First-principles data

1. Y2ScIn3N6 in C2, monoclinic: PBEsol unit cell volume (24 atoms) 310.8 Å³, volume per atom 12.95 Å³
2. Sr4AgAuO4F2 in C2/m, monoclinic: SevenNet-l3i5 (machine-learned potential) unit cell volume (24 atoms) 475.1 Å³